Simulation summary

With DFT (r2SCAN), we obtain for Rb4HI2Cl (Cmmm) a unit cell volume (Z = 2) of 710.5 Å³.
Calculations on RhAl$_3$ (C2/c, no. 15) with HISS yield a unit cell volume (Z = 4) of 231.2 Å³ and a volume per atom of 14.45 Å³.
With DFT (PBEsol), we obtain for Ti$_7$Mn$_2$ (C2/m, no. 12) a unit cell volume of 267.6 Å³ and a number of atoms in the cell of 18.
Calculations on GaN (R$\bar{3}$m, no. 166) with PET-OMAD-S (machine-learned potential) yield a unit cell volume (hexagonal axes) of 142.6 Å³, a number of atoms in the cell of 12 and a volume per atom of 11.88 Å³.
Calculations on LaCuMgTe3 (P21/m) with r2SCAN+rVV10 yield a unit cell volume of 334.9 Å³ and a number of formula units Z of 2.
With DFT (r2SCAN), we obtain for Ca$_8$IrPd$_2$ (C2/m, no. 12) a unit cell volume (Z = 2) of 623.9 Å³.
With MACE-MPA-0 (machine-learned potential), we obtain for tetragonal ZrOS a unit cell volume of 83.56 Å³ and a number of atoms in the cell of 6.
Calculations on AlB$_3$As$_4$ (R3m, no. 160) with DFT (PBEsol) yield a unit cell volume (hexagonal axes, 24 atoms) of 377.1 Å³.
Calculations on PbGd8O13 (C2/m) with DFT (r2SCAN) yield a unit cell volume (132 atoms) of 1960 Å³.
Calculations on MnPd3Al4 (P4/mmm) with MACE-MPA-0 (machine-learned potential) yield a unit cell volume of 111.6 Å³ and a number of formula units Z of 1.
Calculations on Ac$_2$GeI$_2$ (P$\bar{3}$m1, no. 164) with r2SCAN+rVV10 yield a unit cell volume (5 atoms) of 206.8 Å³.
With DFT (r2SCAN), we obtain for CaB$_6$ (Pm$\bar{3}$m, no. 221) a unit cell volume of 70.70 Å³, a number of formula units Z of 1 and a volume per atom of 10.10 Å³.